r2SCAN run on Ga4Si (space group Pmma) finished: formation enthalpy = 0.12 eV/atom
r²SCAN+rVV10 run on Sr2GeSe4 (space group P21/m) finished: formation enthalpy = -1.50 eV/atom
r2SCAN run on HfV2Se4 (space group Imma) (remark: doubtful: it includes the strain energy of another functional's geometry) finished: formation enthalpy = -1.08 eV/atom
LDA run on ordered Cd0.2Mg0.8S0.2Se0.8 (space group I-4m2) finished: formation enthalpy = -1.09 eV/atom
r2SCAN run on ScTi3V4W4B8C4 (space group Pmm2) finished: formation enthalpy = -0.74 eV/atom
r2SCAN run on Li2CaAl (space group Fm-3m) finished: formation enthalpy = -0.13 eV/atom
PET-MAD-S 1.6+D3(BJ) (machine-learned potential) run on KVN2 (space group Fd-3m) finished: formation enthalpy = -0.95 eV/atom
HSEsol run on perovskite LaScO3 finished: formation enthalpy = -3.78 eV/atom
r2SCAN run on Hf4IrNi2Zn (space group R-3m) finished: formation enthalpy = -0.56 eV/atom
PBE run on Na2Ti3O7 (space group P21/m) finished: formation enthalpy = -2.77 eV/atom [observed: formation enthalpy -3481.9 kJ/mol (monoclinic, 298 K)]
r2SCAN run on V2NiCu (space group P4/nmm) finished: formation enthalpy = -0.08 eV/atom
PET-MAD-S 1.6 (machine-learned potential) run on CuZnGa2 (space group Cmcm) finished: formation enthalpy = 0.01 eV/atom